DFT results

Q: What does PBEsol, harmonic, at constant volume give for face-centered cubic Au?
A: The harmonic lattice specific heat at 298 K computed with the PBEsol functional is 24.5 J/(mol K).
Measurements on Au (Fm-3m) find a heat capacity of 25.6 J/(mol K) (fcc).

Task: estimate the PBEsol, harmonic, at constant volume result for SrLaAu<sub>3</sub> (Cmcm, no. 63).
Answer: harmonic lattice specific heat at 298 K computed with the PBEsol functional 123.0 J/(mol K)